With r²SCAN, we obtain for Sb-121 Mossbauer data on GeSb$_{3}$Zr$_{5}$ in P6$_{3}$/mcm a Sb IS vs. InSb of 1.86 mm/s, a Mössbauer quadrupole coupling of antimony of -3.16 mm/s, a V$_{zz}$ at the Sb nucleus of 7.20 ×10²¹ V/m² and a η$_{Q}$(Sb) of 0.67.

Calculations on Sb-121 Mossbauer data on La$_{4}$S$_{2}$SbSn in P2/m with r2SCAN+rVV10 yield a Sb IS vs. InSb of 1.12 mm/s, a Mössbauer quadrupole coupling of antimony of -1.16 mm/s, a V$_{zz}$ at the Sb nucleus of 2.65 ×10²¹ V/m² and a η$_{Q}$(Sb) of 0.43.